First-principles data

monoclinic Ba4Fe4O11 (C2/m) by DFT (r2SCAN) → largest site-resolved magnetic moment 3.64 Bohr magnetons, magnetization 0.00 T, E(lowest non-FM order) − E(FM) -142.1 meV per magnetic atom
cubic UPt5 (F-43m) by DFT (r2SCAN) → largest site-resolved magnetic moment 1.62 Bohr magnetons, magnetization 0.14 T, magnitude of the spin polarization at the Fermi level 4 %
orthorhombic Mn2NiIr (Pmmm) by DFT (r2SCAN) → largest site-resolved magnetic moment 3.54 Bohr magnetons, magnetization 0.00 T, magnitude of the spin polarization at the Fermi level 0.0 %, E(lowest non-FM order) − E(FM) -41 meV per magnetic atom
cubic CsIr2O6 (Fd-3m) by DFT (PBE) → largest site-resolved magnetic moment 0.15 Bohr magnetons, magnetization 0.08 T, magnitude of the spin polarization at the Fermi level 1 %, E(lowest non-FM order) − E(FM) 5 meV per magnetic atom
orthorhombic CuNi(OH)2F2 (Fdd2) by DFT (r2SCAN) → largest site-resolved magnetic moment 1.68 Bohr magnetons, magnetization 0.00 T, E(lowest non-FM order) − E(FM) -29 meV per magnetic atom
triclinic CuFeF5 (P-1) by DFT (PBE) → largest site-resolved magnetic moment 3.68 Bohr magnetons, magnetization 0.00 T, E(lowest non-FM order) − E(FM) -5 meV per magnetic atom
monoclinic RuVO2F6 (P2_1) by r2SCAN+U → largest site-resolved magnetic moment 1.25 Bohr magnetons, magnetization 0.00 T, E(lowest non-FM order) − E(FM) -188.2 meV per magnetic atom
tetragonal Li4Ru (I4/mmm) by DFT (r2SCAN) → largest site-resolved magnetic moment 1.03 Bohr magnetons, magnetization 0.00 T, magnitude of the spin polarization at the Fermi level 0.0 %, E(lowest non-FM order) − E(FM) -33 meV per magnetic atom
tetragonal RbBaFe4As4 (P4/mmm) by DFT (r2SCAN) → largest site-resolved magnetic moment 2.93 Bohr magnetons, magnetization 0.00 T, magnitude of the spin polarization at the Fermi level 0.0 %, E(lowest non-FM order) − E(FM) -276 meV per magnetic atom
rhombohedral MnTcO3 (R3) by r2SCAN+U → largest site-resolved magnetic moment 4.19 Bohr magnetons, magnetization 0.00 T, E(lowest non-FM order) − E(FM) -147.2 meV per magnetic atom
ZrMn2Fe4Ga6 (Immm) by DFT (r2SCAN) → largest site-resolved magnetic moment 2.88 Bohr magnetons, magnetization 0.84 T, magnitude of the spin polarization at the Fermi level 24 %, E(lowest non-FM order) − E(FM) 41 meV per magnetic atom
hexagonal CsCrI3 (P6_3/mmc) by DFT (r2SCAN) → largest site-resolved magnetic moment 3.81 Bohr magnetons, magnetization 0.24 T, magnitude of the spin polarization at the Fermi level 100 %, E(lowest non-FM order) − E(FM) 8 meV per magnetic atom [experiment: CsCrI3 (β, Pbcn): ordered moment 3.16 μB (for Cr, 1.2 K, neutron diffraction)]
Ru2FeGa (Fm-3m) by DFT (r2SCAN) → largest site-resolved magnetic moment 3.10 Bohr magnetons, magnetization 0.00 T, magnitude of the spin polarization at the Fermi level 0.0 %, E(lowest non-FM order) − E(FM) -43.6 meV per magnetic atom
KCoVSiO6 (C2) by r2SCAN+U (remark: the magnetic order is undecided) → largest site-resolved magnetic moment 2.64 Bohr magnetons, magnetization 0.28 T, E(lowest non-FM order) − E(FM) 0.0 meV per magnetic atom
FeNi2Pt (P4/mmm) by r2SCAN+rVV10 → largest site-resolved magnetic moment 3.32 Bohr magnetons, magnetization 1.26 T, magnitude of the spin polarization at the Fermi level 54 %, E(lowest non-FM order) − E(FM) 23 meV per magnetic atom
tetragonal Mn2Ni2N (I4/mmm) by DFT (PBE) → largest site-resolved magnetic moment 2.47 Bohr magnetons, magnetization 0.00 T, magnitude of the spin polarization at the Fermi level 0.0 %, E(lowest non-FM order) − E(FM) -128 meV per magnetic atom
B2 MnHg by DFT (r2SCAN) → largest site-resolved magnetic moment 4.25 Bohr magnetons, magnetization 0.00 T, magnitude of the spin polarization at the Fermi level 0.0 %, E(lowest non-FM order) − E(FM) -56.1 meV per magnetic atom [experiment: ordered moment 3.9 μB (for Mn, neutron diffraction)]
orthorhombic KCrBr3 (Pnma) by r2SCAN+rVV10 → largest site-resolved magnetic moment 3.65 Bohr magnetons, magnetization 0.34 T, magnitude of the spin polarization at the Fermi level 100 %, E(lowest non-FM order) − E(FM) 38 meV per magnetic atom
hexagonal U3Ir3In3H2 (P-62m) by DFT (r2SCAN) → largest site-resolved magnetic moment 1.89 Bohr magnetons, magnetization 0.00 T, magnitude of the spin polarization at the Fermi level 0.0 %, E(lowest non-FM order) − E(FM) -15.5 meV per magnetic atom
rhombohedral MgNiTc2O6 (R3) by r2SCAN+U → largest site-resolved magnetic moment 1.66 Bohr magnetons, E(lowest non-FM order) − E(FM) -119 meV per magnetic atom
cubic CrSeI (F-43m) by r2SCAN+rVV10 → largest site-resolved magnetic moment 2.98 Bohr magnetons, magnetization 0.43 T, E(lowest non-FM order) − E(FM) 3 meV per magnetic atom
orthorhombic Fe7Co4Si5 (Amm2) by DFT (PBE) → largest site-resolved magnetic moment 2.69 Bohr magnetons, magnetization 1.06 T, magnitude of the spin polarization at the Fermi level 84 %, E(lowest non-FM order) − E(FM) 84 meV per magnetic atom
Eu2Ga3Si (P6/mmm) by DFT (r2SCAN) → largest site-resolved magnetic moment 6.84 Bohr magnetons, magnetization 1.20 T, magnitude of the spin polarization at the Fermi level 54 %, E(lowest non-FM order) − E(FM) 5 meV per magnetic atom
LiFe2O3 (P-1) by r2SCAN+U → largest site-resolved magnetic moment 3.71 Bohr magnetons, magnetization 0.00 T, magnitude of the spin polarization at the Fermi level 0.0 %, E(lowest non-FM order) − E(FM) -73.4 meV per magnetic atom